Computed values

Compound	Symmetry	Case	Functional	d_max from Mn to its first coordination shell [Å]	Volume change [%]
AlCu3Mn4	Immm	at a pressure of 3 GPa	r2SCAN	2.838	-1.405
FeMnNi3	Cmcm	at 2.5 GPa	r2SCAN	2.689	-1.344